{"compound": "Co2FeGa", "space_group": "Fm-3m", "method": "RPBE", "magnetic moment [μ_B/atom]": 1.26, "measured": "saturation moment per atom = 1.29 μB"}